trigonal Hf2Sn2O [No. 164] by DFT-LDA → unit-cell volume (5 atoms) 93.70 Å³
hexagonal LaHICl [No. 186] by r2SCAN+rVV10 → unit-cell volume 209.4 Å³, number of formula units Z 2
orthorhombic HfTaTi2Si4 [No. 25] by MACE-MPA-0 (machine-learned potential) → unit cell volume (Z = 1) 124.9 Å³, volume per atom 15.62 Å³
tetragonal SnMgO2 [No. 129] by rev-vdW-DF2 → unit cell volume (8 atoms) 118.9 Å³
Hf4N [Pm-3m] by r2SCAN meta-GGA → cell volume V 91.03 Å³, number of formula units Z 1, volume per atom 18.21 Å³
Al4B6O15 [R3] by HSE06 hybrid DFT → cell volume (hexagonal axes, Z = 3) 737.2 Å³
Ba2GaTaO6 [Fm-3m] by r2SCAN meta-GGA → volume of the unit cell (40 atoms) 524.0 Å³, volume per atom 13.10 Å³
inverse Heusler Fe2CoGe by GGA-PBEsol → volume of the conventional unit cell (Z = 4) 178.6 Å³
monoclinic RbBe2F5 [No. 5] by HSE06 hybrid DFT → unit cell volume 239.3 Å³, number of formula units Z 2, volume per atom 14.96 Å³
Sr6CSeCl6 [P4/mmm] by r2SCAN meta-GGA → unit cell volume 420.2 Å³, number of formula units Z 1
cubic PbCuTiH6 [No. 216] by PET-OMat-S (machine-learned potential) → cell volume (36 atoms) 398.3 Å³
cubic Zn6TiO8 [No. 225] by r2SCAN+D3(BJ) → unit-cell volume (Z = 4) 612.3 Å³, volume per atom 10.21 Å³